Computed values

crystal, symmetry, system, functional, V/N [A^3/atom]
MnIn2Se3S, P1, -, r2SCAN+rVV10, 26.9
IrPd2, I4/mmm, at 12 GPa, revTPSS, 13.8
Sc4TaNbCo6 intermetallic, "I4/mmm, no. 139", -, HSE12s, 16.3
strontium lutetium oxide (Sr3Lu4O9), "P2/m, no. 10", -, r2SCAN0, 18.1